Ta4SeS7 (R3m)
functional: rVV10
unit cell volume (hexagonal axes): 747.9 Å³
number of atoms in the cell: 36

Am₂Ti₂O₅S₂ (I4/mmm)
functional: r²SCAN
unit cell volume (22 atoms): 337.7 Å³